Simulation summary

| crystal | symmetry | system | experimental value | method | remark | result |
|---|---|---|---|---|---|---|
| Cu2ZnGeS4 | #40 | ε_biax = +1.5% in the (100) plane, all other strains zero | - | GGA-PBEsol | - | density of states within about 0.4 eV of the Fermi level 0.325 states/eV per atom; energy relative to the unstrained cell 3.792 meV/atom; mean in-plane stress, positive in tension 2.292 GPa |
| ScAgCuGa | F-43m | - | - | GGA-PBEsol | - | density of states within about 0.4 eV of the Fermi level 0.367 states/eV per atom; shear modulus (Hill average) 25.94 GPa; Young's modulus (Hill average) 72.23 GPa; elastic constant C11 125.2 GPa; elastic constant C12 105.2 GPa; elastic constant C44 48.02 GPa |
| NbTi3O8 | C2/m | neutral O vacancy (site 2 of 3), 36-atom cell | - | GGA-PBEsol | doubtful: the average over energy may be far from the value at the Fermi level itself, and can even change the other way | density of states within about 0.4 eV of the Fermi level 0.510 states/eV per atom |
| SrPd$_2$SnAs | #67 | - | - | r2SCAN+rVV10 | - | density of states within about 0.4 eV of the Fermi level 0.465 states/eV per atom |
| Ba$_3$AgSb$_2$O$_9$ | #164 | neutral point defect Ag$_{Sb}$, calculated in a cell of 45 atoms | - | v2-sregTM | doubtful: a missing or small moment may come from starting with too little spin, or none | density of states within about 0.4 eV of the Fermi level 0.219 states/eV per atom |
| Ta4Mo3 | I4/mmm | neutral Ta vacancy (8-fold site), 35-atom cell | - | GAM | - | density of states within about 0.4 eV of the Fermi level 1.005 states/eV per atom |
| Mg$_3$Y$_2$CuAu | #5 | Amm2 atomic arrangement | - | optB88-vdW | - | density of states within about 0.4 eV of the Fermi level 0.625 states/eV per atom |
| Ge$_5$Si$_{10}$C | #156 | (0001) in-plane biaxial strain of +1% | - | HSE | - | density of states within about 0.4 eV of the Fermi level 0.027 states/eV per atom |
| Sc$_8$ZrN$_6$ | #148 | under 1.5 GPa | - | r2SCAN+SOC | - | density of states within about 0.4 eV of the Fermi level 0.355 states/eV per atom |
| D022 VPt$_3$ | - | magnetic moments reversed on every other (110) plane | VPt3 (phase not stated): ordered moment 1 μB (for V, 1.7 K, atomically ordered) | TM | - | density of states within about 0.4 eV of the Fermi level 0.882 states/eV per atom; largest spin moment on one atom 0.853 μB |
| Hf4InC2As | P-6m2 | - | - | r2SCAN+SOC | - | density of states within about 0.4 eV of the Fermi level 0.362 states/eV per atom |
| MnAl$_6$ | #63 | -0.75% uniaxial strain parallel to [001] | - | LDA | - | density of states within about 0.4 eV of the Fermi level 0.336 states/eV per atom |
| CoIn$_8$ | #157 | - | - | HSE | - | density of states within about 0.4 eV of the Fermi level 0.381 states/eV per atom |
| Ag$_9$Zn$_2$Ga | #123 | - | - | GGA-PBEsol | - | density of states within about 0.4 eV of the Fermi level 0.292 states/eV per atom |
| Pd2CoNiSb8 | P-1 | +1.5% biaxial strain in the (001) plane | - | GGA-PBEsol | - | density of states within about 0.4 eV of the Fermi level 0.478 states/eV per atom; energy relative to the unstrained cell 5.586 meV/atom; mean in-plane stress, positive in tension 2.414 GPa |
| Pt3Ge2 | Cmcm | Sc substituting for Ge (7-fold site), 1 in 12 | - | HSE | - | density of states within about 0.4 eV of the Fermi level 0.292 states/eV per atom |